Computed values

r2SCAN+rVV10 gives a (0001) slab of Ca8SrSb6 in No. 148 (outermost layer 3 Ca, subsurface 3 Sb) a tensile surface stress averaged over directions of 0.6 N/m.

r2SCAN predicts that the (001) surface of CaSn in Cmcm (ending in half a plane of CaSn over CaSn) has a tensile surface stress averaged over directions of 1.2 N/m.

r2SCAN+U gives a (110) slab of MoLaO4 in No. 15 (outermost layer La, subsurface O) a tensile surface stress averaged over directions of 1.3 N/m.

r2SCAN+rVV10 gives a (20-1) slab of HfAg2Te3 in No. 12 (outermost layer Te, subsurface Te and HfTe) a tensile surface stress averaged over directions of 0.6 N/m.

r2SCAN predicts that a (10-10) slab of hexagonal-diamond germanium in No. 194 (outermost layer Ge, subsurface Ge) has a tensile surface stress averaged over directions of 0.1 N/m.

r2SCAN gives a (100) slab of PdNbSi in No. 62 (outermost layer Nb, subsurface Pd) a tensile surface stress averaged over directions of -1.2 N/m.

r2SCAN predicts that a (101) slab of Ni2CaP2 in No. 139 (outermost layer a half layer of Ca, subsurface Ni) has a tensile surface stress averaged over directions of 0.9 N/m.

r2SCAN predicts that a (10-10) slab of Bi2RhZr6 in No. 189 (outermost layer Zr, subsurface Bi) has a tensile surface stress averaged over directions of 0.4 N/m.

r2SCAN+U predicts that a (110) slab of cubic strontium manganite (outermost layer a half layer of O, subsurface SrMnO) has a tensile surface stress averaged over directions of -0.1 N/m.

r2SCAN+rVV10 gives the (10-11) surface of Ge2Te3 in P-31m (ending in Te over Ge) a tensile surface stress averaged over directions of 0.0 N/m.

r2SCAN+rVV10 gives the (110) surface of Rb4Zr6CCl18 in C2/m (ending in Rb over Cl and Cl) a tensile surface stress averaged over directions of 0.1 N/m.

r2SCAN predicts that a (01-12) slab of VBi6O12 in No. 148 (outermost layer Bi, subsurface O) has a tensile surface stress averaged over directions of -0.7 N/m.